First-principles data

Measurements on SrC2 (I4/mmm) find a = 4.11, c = 6.68 Å (tetragonal).
Task: estimate the optB86b-vdW result for tetragonal SrC2 in I4/mmm.
Answer: a 4.069 angstrom and lattice parameter c 6.782 angstrom

Q: What does HSE06 give for a substitutional gallium impurity at the germanium site (9-fold site) in Ge5SiTa10 in I422 (5% Ga)?
A: The electronic density of states near the Fermi level (within about 0.4 eV) is 0.297 states/eV per atom.

Task: estimate the r²SCAN+rVV10 result for Cl18Nb6Y in R-3.
Answer: Y 4d orbital occupancy per atom 1.6, Nb 4d orbital occupancy per atom 3.8, occupied Nb 4d band center relative to the valence band maximum -3.33 eV, Cl 3p orbital occupancy per atom 5.3 and occupied Cl 3p band center relative to the valence band maximum -4.37 eV

Task: estimate the r²SCANh+SOC result for Y2HfTiN2O4 in C2.
Answer: computed E_gap 3.23 eV

In experiments on CoGe (Ni3Sn4 type, C2/m), the density is 8.24 g/cm³ (pycnometric).
Q: What does r2SCAN give for CoGe in P63/mcm?
A: The ρ is 8.10 g/cc, the cohesive energy per atom is 4.37 eV atom⁻¹ and the DOS(E_F) is 0.342 per eV per atom.

Q: What does r²SCAN+U+rVV10 give for I4Li2V in Cmmm?
A: The ΔE_f is -1.11 eV atom⁻¹.

Q: What does HSE06+SOC give for holes in SrMg2CrN4 in Pmn21?
A: The S (300 K, doping 1e+18 cm⁻³) is 595 μV K⁻¹, the S (300 K, doping 1e+19 cm⁻³) is 398 μV K⁻¹, the S (300 K, doping 1e+20 cm⁻³) is 212 μV K⁻¹ and the S (300 K, doping 1e+21 cm⁻³) is 101 μV K⁻¹.

Q: What does r2SCAN give for AsHfSbZr in P-3m1?
A: The reflectivity at 450 nm is 46 %, the reflectivity at 550 nm is 46 %, the reflectivity at 633 nm is 46 % and the reflectivity at 650 nm is 46 %.

Q: What does LDA (VWN) give for AuNb6Pt in Pm-3?
A: The electronic density of states near the Fermi level (within about 0.4 eV) is 1.106 states/eV per atom.

Q: What does HSE06 give for amorphous Si-Mg-O-N (cation ratio Si:Mg = 64:36, N/(N+O) = 0.12) (remark: a learned potential made the glass)?
A: The computed E_gap (incl. tail states) is 4.597 eV.

Task: estimate the r2SCAN result for CdHfZn in I4mm.
Answer: phonon-limited basal-plane resistivity at 300 K 13.42 uOhm cm, phonon contribution to the c-axis resistivity at 300 K 31.54 uOhm cm, λ_ep 0.337 and electron mean free path (EMFP) at 300 K 7.989 nm

Task: estimate the r2SCAN result for Fe2Rh9Zn in P4/mmm.
Answer: iron electric field gradient (V_zz) -0.14 ×10²¹ V/m², electric field gradient asymmetry η at the iron nucleus 0.00, zinc electric field gradient (V_zz) 0.46 ×10²¹ V/m², electric field gradient asymmetry η at the zinc nucleus 0.00, absolute value of the nuclear quadrupole coupling constant of zinc 1.35 MHz and highest-frequency Zn NQR line 0.404 MHz

Q: What does LDA give for AlGa4P5 in Imm2 (remark: doubtful)?
A: The conduction-band effective mass is 0.33 m_e.

Task: estimate the r²SCAN+D4 result for CoP3 in Im-3.
Answer: C33 352 GPa, C44 127 GPa and C66 127 GPa

Q: What does r²SCAN+rVV10 give for C20H30MnN16O4S2 in P-1?
A: The magnetic moment at the Mn site is 4.17 Bohr magnetons.

Q: What does r2SCAN give for Al5Ca in P6/mmm?
A: The average Bader charge of Ca is 1.35 e and the average Bader charge of Al is -0.27 e.

Task: estimate the r2SCAN result for Y2AuIn in Amm2.
Answer: B_0 74 GPa

Q: What does r2SCAN give for AsBaFZn in P4/nmm (temperature: 300, carriers: electrons, doping: 19)?
A: The effective polar optical phonon energy is 28 meV and the AMSET input longitudinal modulus is 95 GPa.

Q: What does r²SCAN+rVV10 give for fcc Pb(111) grown on h-YInO3(11-20) (remark: this method failed a lab check: work of separation)?
A: The work of separation W_sep is 0.798 J/m2.

Q: What does r2SCAN give for Hf2Fe in I4/mcm?
A: The ΔE_f is 0.00 eV atom⁻¹.

Task: estimate the HSE06+SOC result for electrons in tetragonal CaTiO3 in I4/mcm.
Answer: peak thermoelectric power factor per relaxation time at 300 K 29 ×10¹⁰ W/(m K² s), peak thermoelectric power factor per relaxation time at 600 K 66 ×10¹⁰ W/(m K² s) and peak thermoelectric power factor per relaxation time at 900 K 100 ×10¹⁰ W/(m K² s)

Task: estimate the r²SCAN+rVV10 result for trigonal Ho2O2Se(01-11) grown on rhombohedral NaInSe2(10-11).
Answer: work of separation W_sep 0.58 J/m2, shortest distance across the interface 2.82 angstrom and interface dipole barrier 0.52 eV

Task: estimate the r2SCAN result for L12 AlNi3.
Answer: average second-order on-site IFC of Ni atoms 162 N/m and average second-order on-site IFC of Al atoms 150 N/m

Q: What does PBE+D3 give for Tl4Ta2S11 in P-1 (remark: D3 may have made this false)?
A: The ΔE_f is -0.58 eV atom⁻¹.

Q: What does r²SCAN+rVV10 with HSE06 band edges give for hexagonal NbN(10-10)/orthorhombic CaBr2(010) (remark: this method failed a lab check: a barrier's change between two metals on one substrate)?
A: The φ_Bn is 4.44 eV and the φ_Bp is 1.44 eV.

In experiments on unstrained ZnSe (F-43m), the refractive index is 2.44 (at 2300 nm). In experiments on unstrained ZnSe (cubic, F-43m), the electronic permittivity is 5.9.
Task: estimate the r²SCAN+D3(BJ)-ATM result for zinc-blende ZnSe in F-43m (-1.5% uniaxial strain along [001]).
Answer: frequency of the lowest Γ-point optical mode (negative values denote imaginary frequencies) 208.9 1/cm, average ε_∞ 6.393 and n_∞ (orientational average) 2.528

Q: What does r²SCAN+rVV10 give for SrZnSb2 in P4/nmm?
A: The reflection dip wavelength λ_dip is 620 nm and the reflectance at the local minimum of the reflection spectrum is 27 %.

Task: estimate the r2SCAN result for AgCa2FeO3Se in P4/nmm.
Answer: closest Fe–O contact distance 1.87 angstrom, closest Ca–O contact distance 2.22 angstrom, nearest-neighbour Ag–Ag distance 2.74 angstrom and closest Ag–Se contact distance 2.78 angstrom

Q: What does r²SCAN+U+rVV10 give for Cd5Mn3Cl16 in Cm?
A: The E_hull is 10 meV per atom and the ρ is 3.70 g/cc.

Q: What does r2SCAN give for CaK2O12P4 in I-4?
A: The density-of-states mass of conduction electrons is 0.54 m_e, the effective density of states for electrons at T = 300 K is 1e+19 per cm³, the energy difference between the first and second conduction bands is 1.56 eV, the m_h* is 15 m_e, the DOS effective mass m*_DOS (holes) is 13 m_e and the effective density of states in the valence band at 300 K is 1.2e+21 per cm³.

Task: estimate the r2SCAN result for Ag2Ba3Rh in Pnma.
Answer: closest Rh–Ag contact distance 2.80 angstrom and closest Ba–Rh contact distance 3.12 angstrom

Task: estimate the r²SCAN with HSE06 band edges result for a substitutional nickel impurity at the zirconium site in CuNaS3Zr in Cmcm.
Answer: (0/−1) defect level above the top of the valence band 0.28 eV, (0/−1) defect level below the bottom of the conduction band 1.12 eV, (−1/−2) defect level above the top of the valence band 0.54 eV and (−1/−2) defect level below the bottom of the conduction band 0.86 eV